First-principles data

formula  space group  method  result
Ta2V3Co  R-3m  DFT-r2SCAN  Ta 5d PDOS at E_F (states/eV/Ta atom) 0.62; V 3d PDOS at E_F (states/eV/V atom) 0.78; Co 3d PDOS at E_F (states/eV/Co atom) 0.62
HfGa4Al  P21/m  DFT-r2SCAN  Hf 5d PDOS at E_F (states/eV/Hf atom) 0.56; Ga 4s PDOS at E_F (states/eV/Ga atom) 0.063; Ga 4p PDOS at E_F (states/eV/Ga atom) 0.18; Al 3p PDOS at E_F (states/eV/Al atom) 0.14
RhPdPt2  P4/mmm  DFT-r2SCAN  Rh 4d PDOS at E_F (states/eV/Rh atom) 1.47; Pd 4d PDOS at E_F (states/eV/Pd atom) 0.87; Pt 5d PDOS at E_F (states/eV/Pt atom) 1.04
In3Sb2  P-3m1  r2SCAN+rVV10  In 5s PDOS at E_F (states/eV/In atom) 0.18; In 5p PDOS at E_F (states/eV/In atom) 0.20; Sb 5s PDOS at E_F (states/eV/Sb atom) 0.063; Sb 5p PDOS at E_F (states/eV/Sb atom) 0.18